Simulation summary

NaO$_{4}$V$_{2}$ in C2/c | r2SCAN+U | Curie temperature 78 K | mean field temperature 707 K | Curie Weiss temperature 707 K | magnon bandwidth 488 meV; vs experiment: NaO4V2 (CaFe2O4 type, Pnma): Curie-Weiss temperature 96 K (single crystal, Curie-Weiss fit above 180 K, field 5.87 T in ab plane, 23Na NMR Knight shift)
stannite Cu2HgGeS4 in I-42m, Cu on Hg's site, in the growth that favours it most | r2SCAN with HSE06 band edges | formation energy with Fermi level at valence band top (charge 0) 0.78 eV | formation energy with Fermi level at valence band top (charge -1) 0.85 eV
ordered BaSn$_{0.5}$Ge$_{1.5}$ in Fmmm | r2SCAN | mean Bader charge (Ba) 1.25 e | mean Bader charge (Sn) -0.52 e | mean Bader charge (Ge) -0.66 e
As$_{2}$BaTi in P4/nmm | r2SCAN | density 4.99 g/cm³ | energy above competing phases -3 meV/atom | cohesive energy 4.32 eV/atom | states at Fermi level 0.07 per eV per atom
Br$_{5}$FRb$_{6}$ in C2/m | r2SCAN+rVV10 | mean electron effective mass 0.40 m_e
BaMgS$_{4}$Si in P2$_{1}$/m, electrons | HSE06 + spin-orbit coupling | Seebeck coefficient at 900 K (doping 1e+18 per cm³) -746 μV/K | Seebeck coefficient at 900 K (doping 1e+19 per cm³) -548 μV/K | Seebeck coefficient at 900 K (doping 1e+20 per cm³) -350 μV/K | Seebeck coefficient at 900 K (doping 1e+21 per cm³) -159 μV/K
Gd$_{2}$N$_{2}$O$_{4}$SiTh in Cmc2$_{1}$ | HSE06 | computed band gap 4.24 eV
Cl$_{2}$O$_{6}$Pb$_{2}$PdSe$_{2}$ in P2$_{1}$/c | r2SCAN | electron mass (along b) 1.8 m_e | electron mass (at 10° from c) 2.1 m_e | electron mass (at 10° from the normal to the bc plane) 2.6 m_e
Au$_{4}$Ca$_{3}$Pd$_{2}$ in C2/m | r2SCAN | nearest neighbours (Au–Au) 2.70 Å | nearest neighbours (Pd–Au) 2.72 Å | nearest neighbours (Ca–Au) 2.98 Å
Na3H2F in P-3m1 | PET-MAD-S 1.6 (machine-learned potential) | formation energy -1.17 eV/atom
ν-neodymium borate | GW (G0W0@r2SCAN) (remark: 4f levels left out) | computed band gap 7.89 eV
F$_{3}$O$_{2}$Rb$_{2}$V in Pnma | r2SCAN | computed least direct gap 3.42 eV
Mg$_{3}$MoO$_{6}$ in R$\bar{3}$, electrons | HSE06 + spin-orbit coupling | Seebeck coefficient at 300 K (doping 1e+18 per cm³) -740 μV/K | Seebeck coefficient at 300 K (doping 1e+19 per cm³) -542 μV/K | Seebeck coefficient at 300 K (doping 1e+20 per cm³) -345 μV/K | Seebeck coefficient at 300 K (doping 1e+21 per cm³) -161 μV/K
AgInSe$_{2}$ (silver indium diselenide) in P3m1 | r2SCAN+rVV10 | resistivity times mean free path along worst axis 240 ×10⁻¹⁶ Ω m²
AlInSn$_{2}$Sr$_{3}$ in Imm2 | r2SCAN | shear modulus 26.4 GPa | Young's modulus 64.3 GPa | Poisson ratio 0.22 | density 4.62 g/cm³ | hydrostatic bulk modulus 37.3 GPa | universal anisotropy index 0.27
CdMg$_{2}$Se$_{2}$Te in Cmc2$_{1}$ | r2SCAN+rVV10 and r2SCAN | elastic constant (C11) 68.4 GPa | elastic constant (C12) 39.7 GPa | elastic constant (C13) 33.7 GPa | elastic constant (C22) 67.6 GPa | elastic constant (C23) 33.3 GPa | elastic constant (C33) 77.3 GPa